formula  symmetry  method  result
chalcopyrite ZnSnP2  I-42d  the RPA on formation and cohesion (on r2SCAN's orbitals)  cohesive energy by the RPA 3.06 eV per atom
RhZn7  Fm-3m  the RPA on formation and cohesion (on r2SCAN's orbitals)  cohesive energy by the RPA 1.86 eV per atom; formation energy by the RPA -0.182 eV per atom